[r2SCAN+rVV10] Ba₂SrPt [Cmcm]: nearest neighbours (Sr–Pt) = 3.03 Å, nearest neighbours (Ba–Pt) = 3.30 Å
[DFT-r2SCAN] LaSc₅Al₄ [P4/mmm]: nearest neighbours (Sc–Al) = 2.92 Å, nearest neighbours (La–La) = 3.37 Å
[DFT-r2SCAN] MgTi₄Se₈ [R3̄m]: nearest neighbours (Ti–Se) = 2.56 Å, nearest neighbours (Mg–Se) = 2.69 Å
[r2SCAN+U] Cs2RbCu2F7 [I4/mmm]: nearest neighbours (Cu–F) = 1.89 Å, nearest neighbours (Rb–F) = 2.88 Å, nearest neighbours (Cs–F) = 2.97 Å
[r2SCAN+rVV10] C₁₁H₄F₃NS [P1̄]: nearest neighbours (C–H) = 1.08 Å, nearest neighbours (C–N) = 1.31 Å, nearest neighbours (C–F) = 1.33 Å, nearest neighbours (C–C) = 1.38 Å, nearest neighbours (C–S) = 1.73 Å
[DFT-r2SCAN] MgPt₇Si₂ [I4/mmm]: nearest neighbours (Pt–Si) = 2.42 Å, nearest neighbours (Mg–Pt) = 2.81 Å
[DFT-r2SCAN] Ca₈PtZn₂ [C2/m]: nearest neighbours (Ca–Pt) = 2.98 Å, nearest neighbours (Ca–Zn) = 3.08 Å
[DFT-r2SCAN] Ba₄PtGa₃ [Pmm2]: nearest neighbours (Pt–Ga) = 2.51 Å, nearest neighbours (Ga–Ga) = 2.56 Å, nearest neighbours (Ba–Pt) = 3.35 Å, nearest neighbours (Ba–Ga) = 3.39 Å